DFT results

Ag2CuAsS4 (I-4), Au substituting for Ag (site 1 of 2), 1 in 8 by HSE -> substitution energy 0.69 eV
Zn2SiO4-V (Imma), Mg-on-Zn substitution (site 3 of 3), 1 of 8 replaced by GGA-PBEsol -> substitution energy -2.98 eV
Cr23C6 (Fm-3m), Li-on-Cr substitution (12-fold site), 1 of 23 replaced by MACE-MPA-0 (machine-learned potential) -> substitution energy 1.19 eV
alpha-SnO (P4/nmm), Pb substituting for Sn, 1 in 16 by r²SCAN+rVV10+SOC -> substitution energy 0.41 eV